HSE12s predicts that Tl2SrSnTe4 (I-42m) has a lowest optical phonon at the zone centre (negative if imaginary) of 21.96 cm⁻¹.
vdW-DF-cx gives ordered Si0.5Sn0.5 (P6_3mc) a lowest optical phonon at the zone centre (negative if imaginary) of 43.86 cm⁻¹.
DFT-PBEsol gives Ga2SiTe (I-42d) (uniaxial strain ε = -1% along [001]) a lowest optical phonon at the zone centre (negative if imaginary) of 56.67 cm⁻¹.
DFT-PBEsol predicts that ZrFe4Au (F-43m) has a lowest optical phonon at the zone centre (negative if imaginary) of 126.2 cm⁻¹.
DFT (r2SCAN) gives CuAl2-type AgIn2 (under 0.5 GPa) a lowest optical phonon at the zone centre (negative if imaginary) of 46.44 cm⁻¹.
hybrid DFT (HSE06) gives La3Zn2Ga (P4/mmm) (+1.5% (100) biaxial strain, out-of-plane dimension fixed) a lowest optical phonon at the zone centre (negative if imaginary) of 55.55 cm⁻¹.
rigid-ion Morse (force field) gives ZrSnO4 (I-4m2) a lowest optical phonon at the zone centre (negative if imaginary) of 183.0 cm⁻¹.
DFT (r2SCAN) gives In2TeMoO8 (Cmmm) (remark: doubtful) a lowest optical phonon at the zone centre (negative if imaginary) of -251.6 cm⁻¹.
MACE-MPA-0+D3(BJ) (machine-learned potential) gives ordered Cd0.75Zn0.25O (P-43m) ((110) biaxial strain, ε = +1%) a lowest optical phonon at the zone centre (negative if imaginary) of 68.82 cm⁻¹.
DFT (r2SCAN) predicts that AgIn2SnBi (P3m1) has a lowest optical phonon at the zone centre (negative if imaginary) of 53.62 cm⁻¹.
PET-MAD-S 1.6 (machine-learned potential) gives SrPb2Te3 (P-3m1) a lowest optical phonon at the zone centre (negative if imaginary) of 40.46 cm⁻¹, a mean lattice thermal conductivity at 300 K of 0.921 W/(m K), a lattice thermal conductivity across the c axis at 300 K of 0.915 W/(m K), a lattice thermal conductivity along the c axis at 300 K of 0.935 W/(m K) and a mean lattice thermal conductivity at 300 K with a single isotope of each element of 0.923 W/(m K).
DFT-PBEsol predicts that VTaCN (P31m) has a lowest optical phonon at the zone centre (negative if imaginary) of 125.7 cm⁻¹, a resistivity from phonons at 300 K (in the basal plane) of 60.57 μΩ cm, a resistivity from phonons at 300 K (along c) of 74.60 μΩ cm, an electron-phonon coupling constant λ of 0.542 and an electrons' mean free path at 300 K of 3.421 nm.
PET-MAD-S 1.6 (machine-learned potential) predicts that FeB-type TiSi (Pnma) (+0.8% biaxial strain in the (100) plane) has a lowest optical phonon at the zone centre (negative if imaginary) of 161.8 cm⁻¹.
DFT-PBEsol predicts that Ru4Zn2SnGe (P4/mmm) has a lowest optical phonon at the zone centre (negative if imaginary) of 78.28 cm⁻¹, a resistivity from phonons at 300 K (in the basal plane) of 16.79 μΩ cm, a resistivity from phonons at 300 K (along c) of 19.50 μΩ cm, an electron-phonon coupling constant λ of 0.500 and an electrons' mean free path at 300 K of 4.214 nm.
DFT-PBEsol predicts that L-Mg2NF ((110) biaxial strain, ε = +1%) has a lowest optical phonon at the zone centre (negative if imaginary) of 115.1 cm⁻¹, a mean lattice thermal conductivity at 300 K of 13.85 W/(m K), a lattice thermal conductivity across the c axis at 300 K of 15.70 W/(m K), a lattice thermal conductivity along the c axis at 300 K of 10.14 W/(m K) and a mean lattice thermal conductivity at 300 K with a single isotope of each element of 14.10 W/(m K).
SevenNet-l3i5 (machine-learned potential) gives Li4AgAu3S4 (C2/m) a lowest optical phonon at the zone centre (negative if imaginary) of 17.77 cm⁻¹.